compound & symmetry & theory & result \\
\hline
tetragonal Sn$_2$Mn$_4$La & I4/mcm, #140 & GGA-PBE & cell volume V 512.1 Å³; number of atoms in the cell 28 \\
tetragonal Ca$_4$K$_4$AsP$_3$ & I4mm, #107 & GGA-PBEsol & unit cell volume 740.0 Å³; number of atoms in the cell 24 \\
alpha-GeSe & Pnma, #62 & vdW-DF-cx & unit cell volume 179.4 Å³; number of atoms in the cell 8 \\
W3Mo2 & Fmmm & PET-OMat-S (machine-learned potential) & unit cell volume 320.5 Å³; number of atoms in the cell 20 \\
rhombohedral Sc$_5$N$_3$P$_2$ & R$\bar{3}$m, #166 & LDA & unit-cell volume (hexagonal axes, 30 atoms) 395.6 Å³ \\
orthorhombic W$_6$Ta & Fmmm, #69 & GFN1-xTB (tight binding) & unit cell volume 476.4 Å³; number of atoms in the cell 28 \\
orthorhombic Al$_6$Fe$_2$Mn$_4$Ho & Immm, #71 & GGA-PBE & unit cell volume 373.1 Å³; number of atoms in the cell 26; volume per atom 14.35 Å³ \\
orthorhombic TiCuNaS$_3$ & Pnma, #62 & r²SCAN & unit-cell volume 441.1 Å³; number of formula units Z 4 \\